Calculated properties

| Formula | Space group | Theory | Result |
|---|---|---|---|
| YZr2Ti2 | P4/mbm | r²SCAN | energy above hull (E$_{hull}$) 120 meV atom⁻¹; cohesive energy 4.85 eV per atom; Fermi-level density of states 1.02 per eV per atom; bare linear specific-heat coefficient γ$_b$ 12.05 mJ/(mol K²); density 5.33 g/cm³ |
| Hf6IrBi2 | P-62m | r²SCAN | energy above hull (E$_{hull}$) 0.0 meV atom⁻¹; cohesive energy 5.97 eV per atom; Fermi-level density of states 0.50 per eV per atom; bare linear specific-heat coefficient γ$_b$ 10.62 mJ/(mol K²); density 14.18 g/cm³; ΔH$_f$ (incl. SOC) -0.416 eV per atom |
| YCo$_2$As$_2$ | I4/mmm | r²SCAN | energy above hull (E$_{hull}$) 102 meV atom⁻¹; cohesive energy 4.57 eV per atom; Fermi-level density of states 0.33 per eV per atom; bare linear specific-heat coefficient γ$_b$ 3.85 mJ/(mol K²); density 7.55 g/cm³ |
| Ca$_4$AgAl$_3$ | Pmm2 | r²SCAN | energy above hull (E$_{hull}$) 50 meV atom⁻¹; cohesive energy 3.00 eV per atom; Fermi-level density of states 0.60 per eV per atom; bare linear specific-heat coefficient γ$_b$ 11.28 mJ/(mol K²); density 2.62 g/cm³ |
| Rb$_2$TaPd$_3$S$_6$ | Fmmm | r²SCAN | energy above hull (E$_{hull}$) 7 meV atom⁻¹; cohesive energy 4.27 eV per atom; Fermi-level density of states 0.44 per eV per atom; bare linear specific-heat coefficient γ$_b$ 12.5 mJ/(mol K²); density 4.93 g/cm³; ΔH$_f$ (incl. SOC) -0.978 eV per atom |
| EuZnSi | P6$_3$/mmc | r²SCAN | energy above hull (E$_{hull}$) 0.0 meV atom⁻¹; cohesive energy 3.35 eV per atom; Fermi-level density of states 0.65 per eV per atom; bare linear specific-heat coefficient γ$_b$ 4.56 mJ/(mol K²); density 6.17 g/cm³ |
| Mg$_3$Pd$_4$Cu | R$\bar{3}$m | r²SCAN | energy above hull (E$_{hull}$) 5 meV atom⁻¹; cohesive energy 3.77 eV per atom; Fermi-level density of states 0.39 per eV per atom; bare linear specific-heat coefficient γ$_b$ 7.28 mJ/(mol K²); density 7.83 g/cm³ |
| La$_2$CuZn | P4/mmm | r²SCAN | energy above hull (E$_{hull}$) 32 meV atom⁻¹; cohesive energy 3.52 eV per atom; Fermi-level density of states 1.05 per eV per atom; bare linear specific-heat coefficient γ$_b$ 9.88 mJ/(mol K²); density 6.65 g/cm³ |
| EuPtAl$_2$Ge | I4mm | r²SCAN | energy above hull (E$_{hull}$) 0.0 meV atom⁻¹; cohesive energy 4.72 eV per atom; Fermi-level density of states 0.53 per eV per atom; bare linear specific-heat coefficient γ$_b$ 6.25 mJ/(mol K²); density 8.05 g/cm³; ΔH$_f$ (incl. SOC) -0.934 eV per atom |
| PtAu2Zn8 | C2/m | r²SCAN | energy above hull (E$_{hull}$) 104 meV atom⁻¹; cohesive energy 2.38 eV per atom; Fermi-level density of states 0.25 per eV per atom; bare linear specific-heat coefficient γ$_b$ 6.5 mJ/(mol K²); density 10.64 g/cm³; ΔH$_f$ (incl. SOC) -0.175 eV per atom |
| TaRh$_2$ | I4$_1$/amd | r²SCAN | energy above hull (E$_{hull}$) 0.0 meV atom⁻¹; cohesive energy 6.91 eV per atom; Fermi-level density of states 0.47 per eV per atom; bare linear specific-heat coefficient γ$_b$ 3.30 mJ/(mol K²); density 14.38 g/cm³; ΔH$_f$ (incl. SOC) -0.636 eV per atom |
| Y$_3$PdAgAuIn$_3$ | P$\bar{6}$ | r²SCAN | energy above hull (E$_{hull}$) 0.0 meV atom⁻¹; cohesive energy 4.10 eV per atom; Fermi-level density of states 0.37 per eV per atom; bare linear specific-heat coefficient γ$_b$ 7.83 mJ/(mol K²); density 8.39 g/cm³; ΔH$_f$ (incl. SOC) -0.786 eV per atom |